Na₂H₄TeO₆ (sodium tellurate dihydrate) (space group C2/m); r2SCAN+rVV10; volume of the unit cell (26 atoms): 260.0 Å³; volume per atom: 10.00 Å³
Pb₄TeS₃ (space group Pm3̄m); DFT (PBEsol); unit-cell volume: 223.5 Å³; number of formula units Z: 1
MgSn₂Se₂Te (space group Fmm2); DFT-LDA; unit-cell volume: 629.1 Å³; number of atoms in the cell: 24
cesium scandium cadmium bromide (CsScCdBr₆) (space group P312); mBEEF; volume of the unit cell: 356.8 Å³; number of formula units Z: 1
YNiNbO5 (space group Pc); r2SCAN+U; conventional cell volume (64 atoms): 750.1 Å³
strontium copper oxide (Sr₂Cu₃O₅) (space group Immm); r2SCAN+U; cell volume (20 atoms): 248.2 Å³; volume per atom: 12.41 Å³
In (indium) (space group Cmcm); N12; volume of the unit cell (4 atoms): 103.5 Å³
hafnium platinum cobalt silicide (HfPt₂CoSi₄) (space group Pm); PET-OMat-S (machine-learned potential); cell volume: 122.7 Å³; number of formula units Z: 1; volume per atom: 15.34 Å³
CsBH₄ (cesium borohydride) (space group F4̄3m); DFT (PBEsol); conventional cell volume (24 atoms): 375.0 Å³
CsAg₂Cl₂I (space group P2₁/m); MACE-MPA-0 (machine-learned potential); volume of the unit cell: 432.9 Å³; number of atoms in the cell: 12; volume per atom: 36.07 Å³
CsLuFeSe3 (space group P21/m); r2SCAN+rVV10; conventional cell volume (Z = 2): 357.1 Å³
ZnGa2GeN4 (space group Pmm2); DFT-LDA; unit-cell volume: 89.39 Å³; number of atoms in the cell: 8
KTiO(NO₃)₃ (space group P2₁); r2SCAN+rVV10; cell volume V: 394.2 Å³; number of formula units Z: 2; volume per atom: 13.14 Å³
HfGeTe (space group P4/nmm); rev-vdW-DF2; volume of the conventional unit cell (Z = 2): 127.5 Å³
Cd₅S₂SeTe₂ (space group R3m); MACE-MPA-0 (machine-learned potential); volume of the conventional unit cell (hexagonal axes): 935.5 Å³; number of formula units Z: 3
SrCaAsI (space group R3m); HSE06 hybrid DFT; unit-cell volume (hexagonal axes, 12 atoms): 404.9 Å³; volume per atom: 33.75 Å³